Computed values

Crystal  Symmetry  System  Functional  Remark  Result
hexagonal As1 Ca1 Rh6 Si3  P-6m2, No. 187  -  r2SCAN  -  energy above the hull (EAH) 57 meV atom⁻¹; cohesive energy of the solid 5.55 eV/atom; electronic DOS g(E_F) 0.33 per eV per atom; unenhanced Sommerfeld coefficient γ 8.6 mJ/(mol K²); ρ_calc 8.39 g/cm^3
cubic Hf1 Ir1 Mo1 Zr1  F-43m, No. 216  (1 1 0) surface plane, 6.9 Å film  PBEsol+DMFT  -  coefficient of the T-linear term in the electronic heat capacity 13.608 mJ/(mol K²)
CaCo4Sn4Ge2  I-42m  -  r2SCAN  -  energy above the hull (EAH) 66 meV atom⁻¹; cohesive energy of the solid 3.92 eV/atom; electronic DOS g(E_F) 0.43 per eV per atom; unenhanced Sommerfeld coefficient γ 11.1 mJ/(mol K²); ρ_calc 7.77 g/cm^3; heat of formation with spin-orbit effects included -0.121 eV/atom
95.3ZrO2-4.7Y2O3 glass (mol%)  -  -  r2SCAN+rVV10  a learned potential made the glass  vibrational entropy at room temperature 2.26 k_B per atom; phonon zero-point energy 67.7 meV atom⁻¹
trigonal Ni1 Pt1 Te2  P3m1, No. 156  -  r2SCAN+rVV10  -  energy above the hull (EAH) 119 meV atom⁻¹; cohesive energy of the solid 4.21 eV/atom; electronic DOS g(E_F) 0.60 per eV per atom; unenhanced Sommerfeld coefficient γ 5.68 mJ/(mol K²); ρ_calc 9.43 g/cm^3; heat of formation with spin-orbit effects included -0.179 eV/atom
orthorhombic Mo1 P4 Ta1 Zr2  Pmm2, No. 25  -  PBEsol+DMFT  -  coefficient of the T-linear term in the electronic heat capacity 13.144 mJ/(mol K²)
Hf3TaAl2C2  P3m1  -  r2SCAN  -  energy above the hull (EAH) 38 meV atom⁻¹; cohesive energy of the solid 6.91 eV/atom; electronic DOS g(E_F) 0.31 per eV per atom; unenhanced Sommerfeld coefficient γ 5.84 mJ/(mol K²); ρ_calc 10.39 g/cm^3; heat of formation with spin-orbit effects included -0.729 eV/atom
cubic Co3 Te4  Fd-3m, No. 227  -  r2SCAN  -  energy above the hull (EAH) 58 meV atom⁻¹; cohesive energy of the solid 3.41 eV/atom; electronic DOS g(E_F) 0.25 per eV per atom; unenhanced Sommerfeld coefficient γ 4.20 mJ/(mol K²); ρ_calc 7.45 g/cm^3; heat of formation with spin-orbit effects included -0.079 eV/atom
BiCu3S4  Pmn21  -  r2SCAN  -  energy above the hull (EAH) 39 meV atom⁻¹; cohesive energy of the solid 3.51 eV/atom; electronic DOS g(E_F) 0.78 per eV per atom; unenhanced Sommerfeld coefficient γ 14.72 mJ/(mol K²); ρ_calc 5.44 g/cm^3; heat of formation with spin-orbit effects included -0.258 eV/atom
CaPd7  Fm-3m  -  r2SCAN  -  energy above the hull (EAH) 4 meV atom⁻¹; cohesive energy of the solid 4.13 eV/atom; electronic DOS g(E_F) 1.44 per eV per atom; unenhanced Sommerfeld coefficient γ 27.20 mJ/(mol K²); ρ_calc 10.32 g/cm^3
tetragonal B2 Ir1 Ta2  P4/mbm, No. 127  -  r2SCAN  -  energy above the hull (EAH) 59 meV atom⁻¹; cohesive energy of the solid 7.85 eV/atom; electronic DOS g(E_F) 0.54 per eV per atom; unenhanced Sommerfeld coefficient γ 6.35 mJ/(mol K²); ρ_calc 16.03 g/cm^3; heat of formation with spin-orbit effects included -0.768 eV/atom
orthorhombic Al5 As6 In1  C222, No. 21  -  r2SCAN  -  lowest zone-centre optic mode frequency (negative when imaginary) 73.16 1/cm; orientation-averaged linear thermal expansion coefficient α_L(300 K) 4.578 ppm/K; Grüneisen γ(300 K) 0.644; heat capacity at constant pressure (300 K) 268.0 J/(mol K); entropy at 298.15 K 339.6 J/(mol K)
monoclinic N6 Sc1 Ti5  C2/m, No. 12  at 4 GPa  PBEsol+DMFT  -  coefficient of the T-linear term in the electronic heat capacity 12.07 mJ/(mol K²)
Cr5Al  Cmmm  -  r2SCAN  -  energy above the hull (EAH) 19 meV atom⁻¹; cohesive energy of the solid 3.58 eV/atom; electronic DOS g(E_F) 0.015 per eV per atom; unenhanced Sommerfeld coefficient γ 0.24 mJ/(mol K²); ρ_calc 5.97 g/cm^3
rhombohedral As10 Te3  R-3m, No. 166  -  r2SCAN+rVV10  -  energy above the hull (EAH) 42 meV atom⁻¹; cohesive energy of the solid 2.89 eV/atom; electronic DOS g(E_F) 0.09 per eV per atom; unenhanced Sommerfeld coefficient γ 2.7 mJ/(mol K²); ρ_calc 6.00 g/cm^3; heat of formation with spin-orbit effects included 0.040 eV/atom
monoclinic Ir1 Rh3 Sn4  Pm, No. 6  -  r2SCAN  -  energy above the hull (EAH) 1 meV atom⁻¹; cohesive energy of the solid 4.99 eV/atom; electronic DOS g(E_F) 0.39 per eV per atom; unenhanced Sommerfeld coefficient γ 7.36 mJ/(mol K²); ρ_calc 10.71 g/cm^3; heat of formation with spin-orbit effects included -0.420 eV/atom